Computed values

Q: What does r²SCAN with HSE06 band edges give for a missing O atom in Y3ScO6 (space group Ia-3) (under the most favorable growth conditions for the defect)?
A: The defect formation energy at the valence band maximum (q = +2) is -6.75 eV, the defect formation energy at the valence band maximum (q = +1) is -3.69 eV, the defect formation energy at the valence band maximum (q = 0) is 0.47 eV, the defect formation energy at the valence band maximum (q = -1) is 5.45 eV and the defect formation energy at the valence band maximum (q = -2) is 10.76 eV.

Task: estimate the r²SCAN+rVV10 with HSE06 band edges result for N on Se's site in Cu2CdSiTe2Se2 (space group Fmm2) (in the growth that favours it most).
Answer: defect formation energy at the valence band maximum (q = 0) 3.42 eV and defect formation energy at the valence band maximum (q = -1) 3.46 eV

Q: What does r²SCAN with HSE06 band edges give for In substituting for Zn in 8H-zinc monosulfide (space group P6_3mc) (2b site (1/3, 2/3, 0.75), under the growth conditions most favorable for the defect) (remark: further charges may be stable)?
A: The defect formation energy at the valence band maximum (q = +1) is -1.52 eV and the defect formation energy at the valence band maximum (q = -1) is 4.64 eV.

Task: estimate the r²SCAN with HSE06 band edges result for F substituting for O in Ba4Ga2O7 (space group P2_1/c) (4e site at (0.01, 0.66, 0.18), most favorable growth conditions for the defect).
Answer: defect formation energy at the valence band maximum (q = +1) -2.11 eV and defect formation energy at the valence band maximum (q = -1) 5.77 eV